DFT results

Q: What does HISS give for HfTe4 (No. 124)?
A: The unit-cell volume is 315.5 Å³, the number of atoms in the cell is 10 and the volume per atom is 31.55 Å³.

Task: estimate the PBEsol result for alpha-Ti (P63/mmc).
Answer: unit-cell volume 33.36 Å³, number of atoms in the cell 2 and volume per atom 16.68 Å³

Q: What does PET-MAD-S 1.6 (machine-learned potential) give for Ti3Cu3S8 (R-3m)?
A: The unit-cell volume (hexagonal axes) is 744.4 Å³ and the number of formula units Z is 3.

Q: What does PBE+D3(BJ) give for Bi2Sb2P3I3 (Cm)?
A: The unit-cell volume is 607.6 Å³ and the number of atoms in the cell is 20.

Task: estimate the MACE-MPA-0 (machine-learned potential) result for K2GaScO4 (No. 10).
Answer: unit-cell volume 107.3 Å³ and number of atoms in the cell 8

Q: What does r²SCAN give for LiAgCuO2 (No. 12)?
A: The unit-cell volume (20 atoms) is 219.2 Å³.

Q: What does MACE-MPA-0 (machine-learned potential) give for SrMgCuAs2 (No. 156)?
A: The unit-cell volume (Z = 1) is 117.3 Å³.

Task: estimate the PET-MAD-S 1.6 (machine-learned potential) result for Cs2TiF2I4 (No. 12).
Answer: unit-cell volume 695.7 Å³ and number of formula units Z 2

Task: estimate the r2SCAN+rVV10 result for TaCoTe5 (No. 63).
Answer: unit-cell volume 729.2 Å³ and number of atoms in the cell 28

Q: What does r2SCAN+rVV10 give for KBiP2S6 (No. 7)?
A: The unit-cell volume (20 atoms) is 478.0 Å³.

Q: What does PBE give for GaAlNP (R3m)?
A: The unit-cell volume (hexagonal axes) is 191.3 Å³ and the number of atoms in the cell is 12.

Q: What does PBEsol give for GeC (No. 160)?
A: The unit-cell volume (hexagonal axes, Z = 24) is 569.9 Å³.